Computed values

CsTlNbCl6 (C2/c)
functional: r2SCAN+rVV10
energy above the convex hull: 93 meV atom⁻¹
cohesive energy per atom: 3.65 eV/atom
D_calc: 3.63 g cm⁻³
formation energy per atom including spin-orbit coupling: -1.659 eV/atom

V2SiTe4 (P21/c)
functional: r2SCAN+rVV10
energy above the convex hull: 67 meV atom⁻¹
cohesive energy per atom: 3.94 eV/atom
D_calc: 6.26 g cm⁻³
formation energy per atom including spin-orbit coupling: -0.401 eV/atom

NaLiZn3O4 (Cm)
functional: r²SCAN
energy above the convex hull: 10 meV atom⁻¹
cohesive energy per atom: 3.72 eV/atom
D_calc: 4.71 g cm⁻³

NaPr2OsO6 (P2_1/c)
functional: r²SCAN
remark: 4f levels left out
energy above the convex hull: 0.0 meV atom⁻¹
D_calc: 7.42 g cm⁻³
total mag. moment w/o 4f contribution: 0.00 μB per formula unit
formation energy per atom including spin-orbit coupling: -2.573 eV/atom